{"compound": "KSrNpO₄", "space_group": "I4mm", "method": "r²SCAN shifted to the HSE06 gap", "refractive index at 589 nm (across c)": 1.88, "refractive index at 589 nm (along c)": 1.94}
{"compound": "Ba₅(BO₃)₃(CN)", "space_group": "C222₁", "method": "r²SCAN shifted to the HSE06 gap", "refractive index at 589 nm (along a)": 1.75, "refractive index at 589 nm (along b)": 1.77, "refractive index at 589 nm (along c)": 1.74}
{"compound": "ZnSiO₃", "space_group": "Ibam", "method": "r²SCAN shifted to the HSE06 gap", "refractive index at 589 nm (along a)": 1.64, "refractive index at 589 nm (along b)": 1.61, "refractive index at 589 nm (along c)": 1.68, "experimental value": "ZnSiO3 (amorphous): refractive index = 1.65 (at 589 nm)"}
{"compound": "Ce₂PuN₄", "space_group": "Pbam", "method": "r²SCAN shifted to the HSE06 gap", "refractive index at 589 nm (along a)": 3.35, "refractive index at 589 nm (along b)": 2.94, "refractive index at 589 nm (along c)": 3.05}
{"compound": "CaMg₂RuH₈", "space_group": "P3̄m1", "method": "r²SCAN shifted to the HSE06 gap", "refractive index at 589 nm (across c)": 2.13, "refractive index at 589 nm (along c)": 2.11}
{"compound": "SnWO4", "space_group": "P21/c", "method": "r²SCAN shifted to the HSE06 gap", "refractive index at 589 nm (along b)": 2.38, "refractive index at 589 nm (at 25° from a)": 2.44, "refractive index at 589 nm (at 10° from c)": 2.55}
{"compound": "Cs₂Zr(PO₄)₂", "space_group": "P3̄m1", "method": "r²SCAN shifted to the HSE06 gap", "refractive index at 589 nm (across c)": 1.64, "refractive index at 589 nm (along c)": 1.63}
{"compound": "C₁₄H₂₀O₂S", "space_group": "P1", "method": "r²SCAN+rVV10 shifted to the HSE06 gap", "refractive index at 589 nm (at 22° from b)": 1.61, "refractive index at 589 nm (at 18° from a)": 1.71, "refractive index at 589 nm (at 16° from c)": 1.82}
{"compound": "Zn₂Mn₃O₈", "space_group": "Pmn2₁", "method": "r²SCAN+U shifted to the HSE06 gap", "refractive index at 589 nm (along a)": 2.56, "refractive index at 589 nm (along b)": 2.57, "refractive index at 589 nm (along c)": 2.35}
{"compound": "LaY₃Sc₄O₁₂", "space_group": "Pm", "method": "r²SCAN shifted to the HSE06 gap", "refractive index at 589 nm (along b)": 2.01, "refractive index at 589 nm (at 21° from c)": 2.05, "refractive index at 589 nm (at 21° from a)": 2.06}
{"compound": "C₁₂H₈Cl₂N₂O₂Os", "space_group": "Pc", "method": "r²SCAN+rVV10 shifted to the HSE06 gap", "refractive index at 589 nm (at 3° from c)": 1.83, "refractive index at 589 nm (nearly perpendicular to the bc plane)": 2.04, "refractive index at 589 nm (along b)": 2.07}
{"compound": "K₂Cr₂TiSe₆", "space_group": "C2/m", "method": "r²SCAN+rVV10 shifted to the HSE06 gap", "refractive index at 589 nm (at 5° from a)": 2.85, "refractive index at 589 nm (along b)": 2.90, "refractive index at 589 nm (nearly perpendicular to the ab plane)": 2.79}
{"compound": "RaLa₂H₈", "space_group": "Immm", "method": "r²SCAN shifted to the HSE06 gap", "refractive index at 589 nm (along a)": 2.53, "refractive index at 589 nm (along b)": 2.66, "refractive index at 589 nm (along c)": 2.49}
{"compound": "InAlSe₃", "space_group": "P6₁", "method": "r²SCAN+rVV10 shifted to the HSE06 gap", "refractive index at 589 nm (across c)": 2.72, "refractive index at 589 nm (along c)": 2.69}
{"compound": "NaLiMgCl₄", "space_group": "Imma", "method": "r²SCAN shifted to the HSE06 gap", "refractive index at 589 nm (along a)": 1.64, "refractive index at 589 nm (along b)": 1.65, "refractive index at 589 nm (along c)": 1.65}
{"compound": "BaCrF₆", "space_group": "C2/m", "method": "r²SCAN+U shifted to the HSE06 gap", "refractive index at 589 nm (at 21° from a)": 1.60, "refractive index at 589 nm (along b)": 1.67, "refractive index at 589 nm (at 34° from c)": 1.68}